DFT results

r²SCAN predicts that Sc4Zn3Ga [No. 229] has a unit cell volume of 295.7 Å³ and a number of atoms in the cell of 16.